Simulation summary

Q: What does HSE06 hybrid DFT give for ZnInGaTe4 (I-4)?
A: The cell volume is 454.6 Å³ and the number of atoms in the cell is 14.

Task: estimate the vdW-DF-cx result for matlockite-type BaFCl (No. 129).
Answer: cell volume (Z = 2) 135.3 Å³

Q: What does DFT (PBEsol) give for Ag2HgGeTe3S (P1)?
A: The cell volume (Z = 1) is 230.0 Å³ and the volume per atom is 28.75 Å³.

Q: What does PBE0 give for O6 Sr1 Te1 Zr1 (No. 149)?
A: The cell volume (9 atoms) is 133.8 Å³ and the volume per atom is 14.86 Å³.

Q: What does HSE06 hybrid DFT give for Al2 Ru3 W1 (No. 123)?
A: The cell volume is 82.05 Å³, the number of formula units Z is 1 and the volume per atom is 13.68 Å³.

Q: What does r2SCAN+rVV10 give for Bi1 Hg1 K1 (No. 129)?
A: The cell volume is 200.5 Å³, the number of formula units Z is 2 and the volume per atom is 33.42 Å³.

Q: What does DFT (PBEsol) give for Cr1 N2 Zr1 (No. 164) (remark: not the ground state)?
A: The cell volume (Z = 1) is 41.53 Å³.

Task: estimate the vdW-DF3-opt2 result for Cd1 Se1 Te4 Zn4 (No. 44).
Answer: cell volume 572.0 Å³, number of formula units Z 2 and volume per atom 28.60 Å³

Q: What does HSE06 hybrid DFT give for Co1 Cu3 Mo4 Nb4 Ti4 (No. 215)?
A: The cell volume is 246.4 Å³ and the number of atoms in the cell is 16.

Task: estimate the r2SCAN+rVV10 result for CaCl2 (calcium chloride) (No. 166).
Answer: cell volume (hexagonal axes) 245.3 Å³ and number of formula units Z 3

Q: What does HSE12s give for Ti1 W5 (No. 12)?
A: The cell volume (12 atoms) is 188.3 Å³.

Task: estimate the r2SCAN+rVV10 result for VO(PO4) (vanadyl phosphate) (No. 129).
Answer: cell volume (14 atoms) 159.0 Å³

Task: estimate the r2SCAN meta-GGA result for B4 Nb1 Ti1 (No. 47).
Answer: cell volume (6 atoms) 53.28 Å³ and volume per atom 8.880 Å³

Q: What does MACE-MPA-0 (machine-learned potential) give for BaSrSe2O6 (R-3)?
A: The cell volume (hexagonal axes) is 564.2 Å³ and the number of formula units Z is 3.

Q: What does vdW-DF-C09 give for C1 N1 Nb4 (No. 164)?
A: The cell volume (Z = 1) is 82.11 Å³ and the volume per atom is 13.68 Å³.

Task: estimate the r2SCAN meta-GGA result for Au3 In8 Sr3 (No. 71).
Answer: cell volume 734.2 Å³ and number of formula units Z 2

Task: estimate the DFT-LDA result for chalcopyrite copper indium diselenide (No. 122).
Answer: cell volume 372.2 Å³, number of formula units Z 4 and volume per atom 23.27 Å³

Task: estimate the r2SCAN meta-GGA result for Mo1 N3 Tb1 (No. 80).
Answer: cell volume (160 atoms) 2162 Å³

Task: estimate the HSE06 hybrid DFT result for Hg1 Mg1 Te4 Zn2 (No. 121).
Answer: cell volume (16 atoms) 506.3 Å³ and volume per atom 31.65 Å³

Task: estimate the GFN1-xTB (tight binding) result for Pt1 Ru9 (No. 187).
Answer: cell volume (Z = 1) 145.6 Å³

Task: estimate the HSE06 hybrid DFT result for NbRh3Ge2 (P4/mmm).
Answer: cell volume 85.98 Å³ and number of atoms in the cell 6

Task: estimate the MACE-MPA-0 (machine-learned potential) result for ZrSc5Ru2Pt4 (I4/mmm).
Answer: cell volume (Z = 2) 422.3 Å³ and volume per atom 17.60 Å³

Q: What does HISS give for Au1 Pt2 Zn1 (No. 119)?
A: The cell volume is 123.0 Å³, the number of formula units Z is 2 and the volume per atom is 15.37 Å³.

Q: What does r2SCAN meta-GGA give for Ag1 Cl4 Cu2 Li1 (No. 121)?
A: The cell volume (16 atoms) is 338.1 Å³ and the volume per atom is 21.13 Å³.

Task: estimate the r2SCAN meta-GGA result for CrCoB8 (P2/m).
Answer: cell volume 72.70 Å³, number of atoms in the cell 10 and volume per atom 7.270 Å³

Q: What does TM give for C1 Ga1 Li1 (No. 216)?
A: The cell volume (12 atoms) is 119.9 Å³.

Q: What does SG4 give for In3 O4 V1 (No. 44)?
A: The cell volume (Z = 2) is 283.4 Å³ and the volume per atom is 17.71 Å³.

Q: What does DFT (PBEsol) give for Al1 In1 N2 (No. 156)?
A: The cell volume (12 atoms) is 155.0 Å³.

Task: estimate the r2SCAN meta-GGA result for Cr1 Mo1 N4 Y1 (No. 8).
Answer: cell volume 197.8 Å³, number of atoms in the cell 14 and volume per atom 14.13 Å³

Task: estimate the HSE03 result for Ca1 Ni4 O2 S6 (No. 166) (remark: doubtful).
Answer: cell volume (hexagonal axes, 39 atoms) 735.1 Å³

Q: What does PBE+D3(BJ) give for InGaSeTe (R3m)?
A: The cell volume (hexagonal axes) is 354.8 Å³ and the number of formula units Z is 3.

Q: What does DFT-LDA give for Sn3ZnS4 (Pm-3m)?
A: The cell volume is 170.0 Å³ and the number of atoms in the cell is 8.